DFT results

MgAgSb (F-43m), at 1.5 GPa by PET-OMAD-S (machine-learned potential) (remark: without LO-TO splitting) => ω_max(Γ) 187 cm⁻¹
W4Rb2O13 (Pbcm, orthorhombic) by r2SCAN meta-GGA => ion-clamped dielectric constant 4.44, min ω_opt(Γ) -91 cm⁻¹, max. Gamma-point phonon frequency (incl. LO/TO splitting) 971 cm⁻¹
TiOF2 (Pm) by HSE06 hybrid DFT => ε_s 16.2
Rb (Im-3m, cubic), under 6 GPa by r2SCAN meta-GGA => resistivity ρ at 300 K 16.5 micro-ohm cm; vs experiment: Rb (bcc, Im-3m) at ambient pressure: resistivity 13.1 μΩ cm (298 K)
Cu2CeSi2 (I4/mmm, tetragonal), spin-paired calculation by r2SCAN meta-GGA => ΔH_f -0.59 eV per atom
MoWTe4 (P-6m2, hexagonal), -1.5% (0001) biaxial strain by DFT-LDA => calculated minimum direct band gap 0.964 eV
BiSb2Se2 (C2/m, monoclinic) by r2SCAN+D4 => calculated bandgap energy 0.18 eV
BeO (Pnnm, orthorhombic), temperature: 300, bands: hse06, doping: 19 by Boltzmann transport at a constant relaxation time (r2SCAN's bands fitted to HSE06's, with spin-orbit coupling) => thermoelectric power from the band structure alone for 10¹⁹ holes/cm³ at 300 K 362 μV/K, hole inertial (conductivity) effective mass at 300 K for p = 10¹⁹ cm⁻³ 1.41 m₀, p-type complexity factor N_v*K* at 300 K and p = 10¹⁹ cm⁻³ 1.3, p-type PF_max (300 K, τ = 10 fs) 6.0 μW/(cm K²), best-axis power factor S²σ at optimal hole doping at 300 K for a relaxation time of 10 fs 11.5 μW/(cm K²), p-type power factor anisotropy at 300 K (best-axis peak over worst-axis value at the same doping) 6.1
ZnMgO2 (P4/mmm, tetragonal), +1.2% (001) biaxial strain by DFT (PBEsol) => lattice strain Δd/d_0 of the (001) planes -1.014 %
Ag2LaO (P4/nmm, tetragonal) by a learned potential, which relaxed it where DFT didn't => MLIP-relaxed volume 19.96 Å³/atom, MLIP formation energy of the MLIP-relaxed structure -1.502 eV per atom, energy above the hull after geometry optimization with a machine-learning force field alone 147 meV per atom
AgNO (C2/m, monoclinic) by r2SCAN+rVV10 => density 5.94 g/cm^3, energy above the convex hull of competing phases 279 meV per atom, atomisation energy per atom 3.53 eV per atom; vs experiment: AgNO (phase not stated): density 5.75 g/cm³ (303 K)
ScLi2P2 (P-3m1, trigonal) by r2SCAN meta-GGA => ΔH_f -0.96 eV per atom
hcp Cd (P63/mmc, hexagonal) by DFT (PBEsol) => lowest zone-centre optic mode frequency (negative when imaginary) 37.99 cm⁻¹
NiAs-type SnCu (P63/mmc), at 2 GPa by vdW-DF-cx (remark: without LO-TO splitting) => ω_max(Γ) 251 cm⁻¹
AgIrLa2(211) slab (Fm-3m, cubic) by DFT (PBE) => surface energy per unit area 0.72 J/m2
CuMnSI (P4/nmm) by DFT (PBE) => density 4.21 g/cm^3, energy above the convex hull of competing phases 22 meV per atom, atomisation energy per atom 3.34 eV per atom
BaNa4As2 (R-3m, rhombohedral), start: r²SCAN by derived from G₀W₀@r2SCAN => calculated G0W0 bandgap mismatch relative to a target of 1.7 eV 0.06 eV
SrGaSiH (P3m1) by PBEsol on HSE06 bands + spin-orbit coupling => μ_h (⊥ c, 300 K) 272.2 cm²/(V s), hole mobility μ_h along [001] at 300 K 202.5 cm²/(V s), μ_p (∥ strained plane, avg., 300 K) 272.2 cm²/(V s), component of the hole mobility tensor normal to the strained plane at 300 K 202.5 cm²/(V s)
Al2AsSb (P-4m2, tetragonal), -2% (001) biaxial strain by DFT (PBEsol) (remark: without LO-TO splitting) => ω_max(Γ) 368 cm⁻¹
Tl3Ba (P63/mmc, hexagonal) by r2SCAN meta-GGA => ρ_ph(300 K) along the best-conducting direction (r2SCAN) 37.24 micro-ohm cm, ratio of the largest to the smallest principal resistivity calculated with r2SCAN 2.52, ρ_ph(77 K) from Ziman's resistivity formula 15.07 micro-ohm cm, r2SCAN relative temperature coefficient of the electron-phonon resistivity, d(ln ρ)/dT, at 300 K 0.34 % per K, electron transport lifetime τ_tr at 300 K (Drude model, r2SCAN) 5.2 fs, Drude plasma frequency calculated with r2SCAN 3.90 eV
Li5CsSb2 (R-3m, rhombohedral) by r2SCAN meta-GGA => calculated direct band gap 0.85 eV
Ru Σ7(21-30) with B and Ta by PBE => work of separation per unit area 5.13 J/m2, solute segregation energy -1.50 eV per solute, grain-boundary embrittlement energy E_emb -0.167 eV per solute
BiSnLi (F-43m, cubic) by vdW-DF-cx => lowest zone-centre optic mode frequency (negative when imaginary) 96.66 cm⁻¹
Fe2ReV (F-43m, cubic) by r2SCAN meta-GGA => density 11.33 g/cm^3, energy above the convex hull of competing phases 215 meV per atom, atomisation energy per atom 5.39 eV per atom, DOS at the Fermi level 0.95 per eV per atom
HgAsO3 (P-31m, trigonal) by r2SCAN meta-GGA => atomic volume 15.7 Å³/atom
AuMgLaSb2 (P3m1, trigonal) by r2SCAN+rVV10 => atomic volume 27.6 Å³/atom
AgSbSe2 (R-3m, rhombohedral) by HSE06 hybrid DFT => calculated bandgap energy 0.27 eV; vs experiment: AgSbSe2 (Fm-3m): band gap 0.58 eV (298 K)
CaMgSi2N4 (I-4) by r2SCAN meta-GGA => net spin moment 0.00 μB/atom
NaYC2O6 (R-3c, rhombohedral) by r2SCAN meta-GGA => ΔH_f -2.26 eV per atom
Na2ZnS2 (Ibam) by r2SCAN+rVV10 => electron Fröhlich coupling constant α 1.55, large-polaron binding energy E_p (electrons) 53.0 meV, Fröhlich α_h 3.60, large hole polaron binding energy 126.2 meV, average LO phonon energy 33 meV, static relative permittivity ε_s entering the polaron model 10.0
BaYCo2O5 (P4mm) by r2SCAN+U => density 6.16 g/cm^3, energy above the convex hull of competing phases 22 meV per atom, DOS at the Fermi level 0.10 per eV per atom
Na2O (Fm-3m, cubic), under 5 GPa by DFT (PBEsol) => calculated bandgap energy 2.28 eV